{"formula": "SrCrO(BO3)", "sg": "Pnma, #62", "xc": "r2SCAN+U", "remark": "the magnetic order is undecided", "magnetic moment per atom [μ_B/atom]": 0.0}
{"formula": "FrTlMnCl4", "sg": "P21/m", "xc": "r2SCAN+U+rVV10", "magnetic moment per atom [μ_B/atom]": 0.0}